1. rhombohedral Cu7In6 (10-11) (R-3m), t_film = 13.3 Å: AM05 workfunction 3.94 eV
2. tetragonal AgCuAl2Se4 (102) (I-42m), outermost layer Se, subsurface AgCuAl2Se2: r²SCAN outward displacement of the outermost Se atoms relative to the slab centre 0.46 Å
3. Ba2MgGa2P4 (C2/m), electrons: r2SCAN + spin-orbit coupling (remark: The undoped crystal's own electrons and holes change the coefficient by 10 μV/K or more up to 10¹⁸ per cm³ at 600 K and up to 10¹⁹ at 900 K, and the second set's often at heavier doping and lower temperature too. Those values hang on the gap, and on giving electrons and holes the same relaxation time. r2SCAN usually makes a gap too narrow. HSE06 gives these bands a gap of 0.91 eV) Seebeck coefficient α for a doping density of 1e+18/cm³ at room temperature -538 uV/K, Seebeck coefficient α for a doping density of 1e+19/cm³ at room temperature -346 uV/K, Seebeck coefficient α for a doping density of 1e+20/cm³ at room temperature -175 uV/K, Seebeck coefficient α for a doping density of 1e+21/cm³ at room temperature -22 uV/K
4. triclinic TlTiHF6 (P1): r²SCAN minimum H–F interatomic distance 1.07 Å, minimum Ti–F interatomic distance 1.79 Å, minimum Tl–F interatomic distance 2.79 Å
5. tetragonal VMoRh (P4/nmm): r²SCAN shear modulus 89.5 GPa, modulus of elasticity 238 GPa, Poisson's ratio σ 0.33, ρ_calc 9.64 g/cc, modulus of hydrostatic compression 235 GPa, universal anisotropy index A^U 0.15
6. HfZrTiNi4As4 (Pm): r²SCAN mean Bader basin volume V_Bader of Hf 13.3 Å^3, mean Bader basin volume V_Bader of Zr 13.5 Å^3, mean Bader basin volume V_Bader of Ti 10.5 Å^3, mean Bader basin volume V_Bader of Ni 12.9 Å^3, mean Bader basin volume V_Bader of As 20.5 Å^3
7. cristobalite-like BPO4, interstitial H atom, Δμ at the growth limit of lowest defect ΔHf: r2SCAN with HSE06 band edges defect formation energy at the valence band maximum (q = +1) -2.34 eV, defect formation energy at the valence band maximum (q = 0) 3.54 eV, defect formation energy at the valence band maximum (q = -1) 8.44 eV
8. trigonal InGa3N4 (P3m1), substitutional Mg impurity at the In site, in equilibrium with the host's decomposition products: r2SCAN with HSE06 band edges (remark: further charges may be stable) defect formation energy at the valence band maximum (q = -1) 1.29 eV
9. tetragonal MgInCrO4 (P4122): r2SCAN+U ΔE_hull 24 meV atom⁻¹, ρ_calc 5.34 g/cc
10. trigonal Sr3ZnSb2O9 (P-3m1): r2SCAN + spin-orbit coupling intrinsic electrical conductivity in the a direction divided by the relaxation time at 900 K 0.0013 ×10¹⁸ per Ω m s, undoped electrical conductivity over relaxation time along the c axis at 900 K 0.0011 ×10¹⁸ per Ω m s
11. Sr2LaAg2 (P4/mbm): r²SCAN La 5d PDOS per atom integrated over occupied states 2.6, EF-referenced center of mass of the occupied La 5d partial DOS -1.06 eV, La 4f PDOS per atom integrated over occupied states 0.1, EF-referenced center of mass of the occupied La 4f partial DOS -1.48 eV, Ag 4d PDOS per atom integrated over occupied states 9.9, EF-referenced center of mass of the occupied Ag 4d partial DOS -5.03 eV
12. cubic HfW2(110)/cubic Bi4Si3O12(110) junction: r2SCAN+rVV10 (remark: this method failed a lab check: work of separation) work of interfacial separation 3.04 J m⁻²
13. tetragonal Ga2AlSb3 (I-4m2), CB electrons: HSE06 + spin-orbit coupling Seebeck coefficient α for a doping density of 1e+18/cm³ at 900 K -597 uV/K, Seebeck coefficient α for a doping density of 1e+19/cm³ at 900 K -408 uV/K, Seebeck coefficient α for a doping density of 1e+20/cm³ at 900 K -220 uV/K, Seebeck coefficient α for a doping density of 1e+21/cm³ at 900 K -92 uV/K
14. CaY2ZrO6 (R3), Y on Ca's site: r2SCAN with HSE06 band edges emission FWHM at room temperature for hole capture in charge state 0 0.65 eV
15. Sc6Cu7Zn16 (Fm-3m): r²SCAN Im ε_inter at ħω = 0.5 eV 116, Im ε_inter at ħω = 0.75 eV 87, Im ε_inter at ħω = 1 eV 73, Im ε_inter at ħω = 1.25 eV 37, Im ε_inter at ħω = 1.5 eV 21, Im ε_inter at ħω = 2 eV 16
16. rhombohedral Ta6NbCo6 (R-3m): r²SCAN Vzz at the Nb nucleus -1.36 ×10²¹ V/m², Nb quadrupolar asymmetry parameter ηQ 0.45, magnitude of the Nb quadrupole coupling constant 10.5 MHz, max. NQR freq. (Nb) 1.72 MHz, Vzz at the Co nucleus -1.80 ×10²¹ V/m², Co quadrupolar asymmetry parameter ηQ 0.42